SrRuRhSi$_2$ in I$\bar{4}$m2 by PBEsol → density of states within about 0.2 eV of the Fermi level 0.446 states/eV per atom, shear modulus (Hill average) 73.63 GPa, Young's modulus (Hill average) 178.0 GPa, elastic constant C11 228.3 GPa, elastic constant C12 94.15 GPa, elastic constant C13 55.02 GPa
Rb$_2$MgC$_2$O$_6$ in R$\bar{3}$m by TPSS (remark: doubtful) → hole mass (harmonic mean over directions) 1.908 m_e
GaAlBP3 in Cm, on the lattice of GaAlBAs3 by HSE03 (remark: doubtful) → mean electron effective mass 0.31 electron masses
gamma-Fe$_2$WO$_6$ by r2SCAN+U → highest phonon frequency 848 cm-1, mean phonon frequency 377 cm-1, Debye temperature of the mean phonon frequency 724 K, widest phonon gap 22 cm-1, zero point energy 70.2 meV/atom, isochoric specific heat at 298 K 0.429 J/(g K)
Mn2PtSe6 in C2/m by r2SCAN+rVV10 → sizes of spin moments (with spin-orbit coupling, Mn) 3.24 μB
barium digermanate (BaGe$_2$O$_5$) in Cmce, Ba vacancy by r2SCAN with HSE06 band edges → emission width at 300 K (electron capture at charge -1) 0.71 eV
Ba2TiSnO6 in Fm-3m by r2SCAN → rms displacement along one axis at 0 K (Ba) 0.034 Å, rms displacement along one axis at 0 K (Ti) 0.038 Å, rms displacement along one axis at 0 K (Sn) 0.028 Å, rms displacement along one axis at 0 K (O) 0.057 Å
CrGeSbO$_6$ in P4$_2$nm by r2SCAN+U → net magnetic moment 0.00 μB per atom
Mg2Rh5Si2As in P4/mbm by r2SCAN → volume 14.7 Å³ per atom
baddeleyite (zirconium oxide), H interstitial paired with C incorporated on the O sublattice by HSE06 (remark: C_O–H_i(+5) may not be converged) → metastable transition level above valence band (+6/+5) 1.35 eV, metastable transition level below conduction band (+6/+5) 3.86 eV, metastable transition level above valence band (+5/+4) 2.77 eV, metastable transition level below conduction band (+5/+4) 2.44 eV
FrTlBr$_2$ in R$\bar{3}$m by r2SCAN+rVV10 → mean Bader charge (Fr) 0.84 e, mean Bader charge (Tl) 0.68 e, mean Bader charge (Br) -0.76 e
painite (CaAl$_9$ZrO$_{15}$(BO$_3$)), T/K = 300 by r2SCAN → frequency below which heat is carried (50%) 105 cm-1, frequency below which heat is carried (90%) 336 cm-1
Ca2Mg3Au2Al in Cm by r2SCAN → elastic constant (C46) 3.9 GPa
chalcopyrite zinc tin nitride, Zn vacancy, assuming phase equilibrium with the bulk decomposition products by r2SCAN with HSE06 band edges (remark: further charges may be stable) → formation energy with Fermi level in mid gap 4.58 eV
lithium hexafluoroniobate (LiNbF$_6$) in R$\bar{3}$, holes by r2SCAN with spin–orbit coupling (remark: The holes are so heavy that they may hop rather than move in bands, which the calculation assumes) → Seebeck coefficient at 300 K (doping 1e+18 per cm³) 881 μV/K, Seebeck coefficient at 300 K (doping 1e+19 per cm³) 683 μV/K, Seebeck coefficient at 300 K (doping 1e+20 per cm³) 484 μV/K, Seebeck coefficient at 300 K (doping 1e+21 per cm³) 286 μV/K
Rb$_2$HgHfI$_6$ in R$\bar{3}$ by r2SCAN+rVV10 → quadrupole coupling size (Hf) 156 MHz, highest NQR line (Hf) 33.3 MHz, field gradient Vzz (I) 23.3 ×10²¹ V/m², field gradient's asymmetry (I) 0.21, quadrupole coupling size (I) 388 MHz, highest NQR line (I) 115 MHz
Zn$_3$CdAl$_4$As$_4$O$_4$ in P1 by r2SCAN+rVV10 → volume 16.8 Å³ per atom
CsSbO2 in C2/c by SevenNet-l3i5+D3(BJ) (machine-learned potential) (remark: doubtful: it relaxed to a cell whose proportions differ from the given one's by over 8%) → formation energy -1.58 eV per atom
Zr2TiSnO8 in P2 by r2SCAN → field gradient Vzz (Ti) -3.93 ×10²¹ V/m², field gradient's asymmetry (Ti) 0.14, quadrupole coupling size (Ti) 23.5 MHz, highest NQR line (Ti) 5.02 MHz, field gradient Vzz (Sn) -5.89 ×10²¹ V/m², field gradient's asymmetry (Sn) 0.09
hexagonal La2O3 in P-3m1, O vacancy, site 2d at 1/3 2/3 0.65 by DD-RSH-CAM (remark: further charges may be stable) → zero phonon line (hole capture at charge +1) 4.54 eV, relaxation energy (hole capture at charge +1) 1.24 eV, mean phonon energy (hole capture at charge +1) 39 meV, lower bound on the Huang Rhys factor (hole capture at charge +1) 32.1, classical barrier to nonradiative capture (hole capture at charge +1) 2.19 eV, emission peak if radiative (hole capture at charge +1) 3.30 eV
Y2Br4ICl in Cm by MACE-MPA-0+D3(BJ) (machine-learned potential) → lowest optical phonon at the zone centre (negative if imaginary) 40.14 cm⁻¹
KLiNb$_2$Se$_6$ in R3 by AK13 (remark: doubtful) → mean electron effective mass 2.31 electron masses
Cu$_2$CdGeSe$_2$S$_2$ in C2 by HSE06 with spin–orbit coupling → undoped conductivity over relaxation time (best conducting, 600 K) 4.5e-05 ×10¹⁸ per Ω m s, undoped conductivity over relaxation time (best conducting, 900 K) 0.0041 ×10¹⁸ per Ω m s, undoped conductivity over relaxation time (second, 600 K) 3.8e-05 ×10¹⁸ per Ω m s, undoped conductivity over relaxation time (second, 900 K) 0.0037 ×10¹⁸ per Ω m s, undoped conductivity over relaxation time (third, 600 K) 3.5e-05 ×10¹⁸ per Ω m s, undoped conductivity over relaxation time (third, 900 K) 0.0035 ×10¹⁸ per Ω m s
BaPbTa$_2$Se$_6$ in P4/mmm by r2SCAN → volume 26.1 Å³ per atom
In$_7$Sn in Fm$\bar{3}$m by r2SCAN → permittivity at 633 nm (ε1) -43, permittivity at 633 nm (ε2) 18
lead tetroxide (Pb$_3$O$_4$) in Pbam by LAK (remark: doubtful: it includes the strain energy of another functional's geometry) → formation energy -1.23 eV per atom [expt.: Pb3O4 (P42/mbc): formation enthalpy -718.4 kJ/mol (298.15 K)]
LuScBr$_4$Cl$_2$ in C2/m by r2SCAN+rVV10 → calculated band gap 3.07 eV
V2RhPd8 in C2/m by r2SCAN → formation energy -0.17 eV per atom
NaCa2PuBr8 in P2/m by r2SCAN+rVV10 → volume 32.4 Å³ per atom
La2Ag3InAl4 in P-4m2 by r2SCAN → bulk modulus 79 GPa
Hf$_2$MnIr in P4/mmm by r2SCAN → states at the Fermi level per eV per atom of its element (Hf 5d) 0.15, states at the Fermi level per eV per atom of its element (Mn 3d) 0.24, states at the Fermi level per eV per atom of its element (Ir 5d) 0.29
Ba$_3$Al$_4$O$_9$ in P$\bar{1}$ by r2SCAN → rms displacement along one axis at 0 K (Ba) 0.038 Å, rms displacement along one axis at 0 K (Al) 0.045 Å, rms displacement along one axis at 0 K (O) 0.060 Å